Calculated properties

MACE-MPA-0 (machine-learned potential) run on Sc2ZnSiO6 [P-6m2] finished: unit cell volume = 114.6 Å³, number of formula units Z = 1
PBE run on Au4In7Sb [R3m] finished: volume of the unit cell (hexagonal axes) = 905.5 Å³, number of atoms in the cell = 36
r2SCAN+rVV10 run on chalcopyrite MgSiN2 finished: volume of the conventional unit cell = 168.3 Å³, number of formula units Z = 4
r2SCAN+rVV10 run on Tl4CeY3S8 [R-3m] finished: volume of the conventional unit cell (hexagonal axes, Z = 3) = 1265 Å³
LDA run on CS2 [P42/mnm, no. 136] finished: cell volume V (Z = 2) = 136.6 Å³, volume per atom = 22.76 Å³
PET-OMAD-S (machine-learned potential) run on Ba2SeTe [Pmmn, no. 59] finished: volume of the unit cell (8 atoms) = 308.4 Å³
Stillinger-Weber (force field) run on ZnCd6Se7 [R3m, no. 160] finished: unit cell volume (hexagonal axes, 42 atoms) = 1129 Å³
PBEsol run on Ba2MgBi2 [Cmc21] finished: volume of the conventional unit cell = 779.0 Å³, number of formula units Z = 4
MACE-MPA-0 (machine-learned potential) run on Pd2Ag2Ca3Sr [P-4m2, no. 115] finished: volume of the conventional unit cell = 198.6 Å³, number of formula units Z = 1
r²SCAN run on WHfO5 [Pmn21, no. 31] finished: unit-cell volume = 198.8 Å³, number of atoms in the cell = 14
SCAN+rVV10 run on SnHfS3Te [P3m1, no. 156] finished: unit-cell volume (Z = 1) = 148.8 Å³
r2SCAN+rVV10 run on BiCaBa [I4/mmm, no. 139] finished: volume of the unit cell = 445.4 Å³, number of atoms in the cell = 12
PBEsol run on Cd3MgS3Se [Pmm2, no. 25] finished: unit-cell volume = 159.2 Å³, number of formula units Z = 1, volume per atom = 19.90 Å³
r2SCAN+rVV10 run on InRh6Ti5 [P-3m1, no. 164] finished: volume of the conventional unit cell (Z = 1) = 180.5 Å³
GAM run on AgAu4Hf [C2/m, no. 12] finished: unit cell volume (Z = 2) = 229.5 Å³
r²SCAN run on MnCsS2 [P-1, no. 2] finished: volume of the conventional unit cell (8 atoms) = 248.1 Å³, volume per atom = 31.01 Å³
r²SCAN run on VCuSi [Pnma] finished: cell volume V (Z = 4) = 152.0 Å³, volume per atom = 12.67 Å³
Stillinger-Weber (force field) run on Zn2SSe [P63mc, no. 186] finished: unit cell volume = 171.4 Å³, number of atoms in the cell = 8
HSEsol run on Cd2ICl3 [P-3m1, no. 164] finished: unit cell volume (12 atoms) = 355.9 Å³
PBEsol run on cubic ZrO2 [Fm-3m, no. 225] finished: unit-cell volume = 129.8 Å³, number of formula units Z = 4
MS1 run on Au7Pd2 [P-31m, no. 162] finished: volume of the unit cell = 147.0 Å³, number of formula units Z = 1, volume per atom = 16.33 Å³
r2SCAN+rVV10 run on TiSiO4 [I41md, no. 109] finished: unit cell volume (24 atoms) = 216.6 Å³
PET-OMat-S (machine-learned potential) run on Co2Fe [P-3m1, no. 164] finished: conventional cell volume = 33.47 Å³, number of atoms in the cell = 3
r²SCAN run on Bi2InO6 [P321] finished: unit-cell volume = 371.0 Å³, number of atoms in the cell = 27, volume per atom = 13.74 Å³